We ran DFT-r2SCAN on rhombohedral Al15Er4Y (R-3m, rhombohedral) and found that its C_V,m at 50 K is 82 J/(mol K), its C_V,m at 100 K is 250 J/(mol K), its C_V,m at 200 K is 406 J/(mol K), its C_V,m at 298 K is 454 J/(mol K), its C_V,m at 600 K is 488 J/(mol K) and its C_V,m at 1000 K is 494 J/(mol K).
When Ti–Zr–W glass (39 at.% Ti, 32 at.% Zr and 29 at.% W) is calculated with DFT-r2SCAN (remark: a learned potential made the glass; some cells are partly ordered), the Fermi-level density of states is 1.1 per eV per atom and the bare linear-in-T coefficient of the electronic specific heat is 3.0 ×10⁻⁴ k_B/K per atom.
When tetragonal Ga2LaNi2 (I4/mmm, tetragonal) is calculated with DFT-r2SCAN, the energy above hull (E_hull) is 27 meV atom⁻¹, the E_coh is 4.33 eV per atom, the DOS(E_F) is 0.88 per eV per atom, the unrenormalised electronic heat capacity coefficient is 10.30 mJ/(mol K²) and the density ρ is 7.45 g/cm³.
We ran r2SCAN+rVV10 on Ge–Te–S glass (26 at.% Ge, 49 at.% Te and 25 at.% S) (remark: a learned potential made the glass) and found that its lattice vibrational entropy at 300 K is 5.02 k_B per atom and its ZPE is 27.8 meV atom⁻¹.
When orthorhombic Cs2Se3 (Cmc21, orthorhombic) is calculated with r2SCAN+rVV10, the vibrational contribution to the entropy at 50 K is 63.0 J/(mol K), the vibrational contribution to the entropy at 100 K is 127.0 J/(mol K), the vibrational contribution to the entropy at 200 K is 205.0 J/(mol K), the vibrational contribution to the entropy at 298 K is 253.0 J/(mol K), the vibrational contribution to the entropy at 600 K is 339.0 J/(mol K) and the vibrational contribution to the entropy at 1000 K is 402.5 J/(mol K).
We ran PBEsol+DMFT on tetragonal FeGe2 (I4/mcm, tetragonal) (+3% uniaxial strain along [100]) and found that its coefficient of the T-linear term in the electronic heat capacity is 35.43 mJ/(mol K²).
We ran DFT-PBEsol on MgCu2GeTe4 (I-42m) and found that its lowest Γ-point phonon frequency excluding acoustic modes (imaginary reported as negative) is 40.88 cm-1, its orientation-averaged linear thermal expansion coefficient α_L(300 K) is 6.355 ppm/K, its thermodynamic Grüneisen parameter γ_th at 300 K is 0.707, its heat capacity at 300 K under constant pressure is 191.68 J/(mol K) and its entropy at 298.15 K is 324.48 J/(mol K).
When tetragonal AuTi4Zn (P4/mmm, tetragonal) is calculated with DFT-r2SCAN, the energy above hull (E_hull) is 65 meV atom⁻¹, the E_coh is 4.22 eV per atom, the DOS(E_F) is 0.64 per eV per atom, the unrenormalised electronic heat capacity coefficient is 9.12 mJ/(mol K²), the density ρ is 7.61 g/cm³ and the formation enthalpy with spin-orbit coupling is -0.293 eV per atom.
When FePd2O6 (P-31m) is calculated with r2SCAN+rVV10, the vibrational contribution to the entropy at 50 K is 9.0 J/(mol K), the vibrational contribution to the entropy at 100 K is 32.4 J/(mol K), the vibrational contribution to the entropy at 200 K is 90.0 J/(mol K), the vibrational contribution to the entropy at 298 K is 147.6 J/(mol K), the vibrational contribution to the entropy at 600 K is 279.0 J/(mol K) and the vibrational contribution to the entropy at 1000 K is 387.9 J/(mol K).
We ran DFT-r2SCAN on Zn2In3Ga4 (P-1) and found that its energy above hull (E_hull) is 85 meV atom⁻¹, its E_coh is 2.31 eV per atom, its DOS(E_F) is 0.33 per eV per atom, its unrenormalised electronic heat capacity coefficient is 7.02 mJ/(mol K²) and its density ρ is 6.49 g/cm³.
When CrMoF6 (R-3) is calculated with r2SCAN+U, the vibrational contribution to the entropy at 50 K is 10.4 J/(mol K), the vibrational contribution to the entropy at 100 K is 41.6 J/(mol K), the vibrational contribution to the entropy at 200 K is 112.8 J/(mol K), the vibrational contribution to the entropy at 298 K is 172.0 J/(mol K), the vibrational contribution to the entropy at 600 K is 296.0 J/(mol K) and the vibrational contribution to the entropy at 1000 K is 393.6 J/(mol K).
We ran DFT-r2SCAN on monoclinic Ca3Cu2Mg (C2/m, monoclinic) and found that its energy above hull (E_hull) is 44 meV atom⁻¹, its E_coh is 2.69 eV per atom, its DOS(E_F) is 0.63 per eV per atom, its unrenormalised electronic heat capacity coefficient is 8.94 mJ/(mol K²) and its density ρ is 2.67 g/cm³.
When orthorhombic I3Rb (Pnma, orthorhombic) is calculated with r2SCAN+rVV10, the vibrational contribution to the entropy at 50 K is 63.2 J/(mol K), the vibrational contribution to the entropy at 100 K is 120.8 J/(mol K), the vibrational contribution to the entropy at 200 K is 186.4 J/(mol K), the vibrational contribution to the entropy at 298 K is 225.6 J/(mol K), the vibrational contribution to the entropy at 600 K is 295.2 J/(mol K) and the vibrational contribution to the entropy at 1000 K is 346.0 J/(mol K). When it is measured, the standard entropy is 226 J/(mol K) (orthorhombic).
When tetragonal BeGeP2 (I-42d, tetragonal) is calculated with DFT-r2SCAN, the C_V,m at 50 K is 10.0 J/(mol K), the C_V,m at 100 K is 30.4 J/(mol K), the C_V,m at 200 K is 62.4 J/(mol K), the C_V,m at 298 K is 78.4 J/(mol K), the C_V,m at 600 K is 93.6 J/(mol K) and the C_V,m at 1000 K is 97.2 J/(mol K).
We ran DFT-r2SCAN on In2GeS4 (Pnma) and found that its C_V,m at 50 K is 50.4 J/(mol K), its C_V,m at 100 K is 101.5 J/(mol K), its C_V,m at 200 K is 147.7 J/(mol K), its C_V,m at 298 K is 161.0 J/(mol K), its C_V,m at 600 K is 170.8 J/(mol K) and its C_V,m at 1000 K is 173.6 J/(mol K).
We ran DFT-r2SCAN on monoclinic C2Hf8N3 (C2/m, monoclinic) and found that its energy above hull (E_hull) is 90 meV atom⁻¹, its E_coh is 7.40 eV per atom, its DOS(E_F) is 0.37 per eV per atom, its unrenormalised electronic heat capacity coefficient is 11.4 mJ/(mol K²), its density ρ is 13.1 g/cm³ and its formation enthalpy with spin-orbit coupling is -1.209 eV per atom.
We ran DFT-r2SCAN on cubic NPd2Ti4 (Fd-3m, cubic) and found that its energy above hull (E_hull) is 15 meV atom⁻¹, its E_coh is 5.48 eV per atom, its DOS(E_F) is 0.89 per eV per atom, its unrenormalised electronic heat capacity coefficient is 14.70 mJ/(mol K²) and its density ρ is 7.02 g/cm³.
We ran a learned potential, harmonic, at constant volume, without any electrons' part, on a structure that the potential relaxed and DFT didn't on pyrochlore Ge2O7Y2 (Fd-3m, cubic) and found that its constant-volume heat capacity C_V at 298 K (MLIP, harmonic approximation) is 199 J/(mol K).
When monoclinic S5Y3 (P21/c, monoclinic) is calculated with PET-MAD, harmonic, at constant volume, on a structure that the potential relaxed and DFT didn't, the constant-volume heat capacity C_V at 298 K (MLIP, harmonic approximation) is 182.4 J/(mol K).
When La13Sc3 (Amm2) is calculated with DFT-r2SCAN, the energy above hull (E_hull) is 53 meV atom⁻¹, the E_coh is 3.90 eV per atom, the DOS(E_F) is 1.36 per eV per atom, the unrenormalised electronic heat capacity coefficient is 51.2 mJ/(mol K²) and the density ρ is 5.63 g/cm³.
We ran PBEsol+DMFT on rhombohedral C2TaV2 (R-3m, rhombohedral) and found that its coefficient of the T-linear term in the electronic heat capacity is 7.605 mJ/(mol K²).
When cubic CoTcTi2 (Fm-3m, cubic) is calculated with r2SCAN+DMFT at 600 K with a fixed double counting, the smaller of the magnetic-ion shares of the valence and conduction band edge states in DMFT, taken as 0 when no gap exists or a wide band sets it is 0.00 % and the electronic heat capacity coefficient by DMFT is 4.96 mJ/(mol K²).
When MgZr4Rh5 (P4/mmm) is calculated with DFT-r2SCAN, the energy above hull (E_hull) is 61 meV atom⁻¹, the E_coh is 5.97 eV per atom, the DOS(E_F) is 0.70 per eV per atom, the unrenormalised electronic heat capacity coefficient is 16.6 mJ/(mol K²) and the density ρ is 8.73 g/cm³.
We ran PBEsol+DMFT on a sheet of Hf2VSnS8 (P2/m) (2 layers) and found that its coefficient of the T-linear term in the electronic heat capacity is 32.27 mJ/(mol K²).